DFT results

Task: estimate the linear response in PBEsol result for MoNb5B12 in P6/mmm.
Answer: electron-phonon coupling parameter λ_el-ph 1.08

Task: estimate the linear response in r²SCAN result for CaZrAs2 in R-3m.
Answer: electron-phonon coupling parameter λ_el-ph 0.17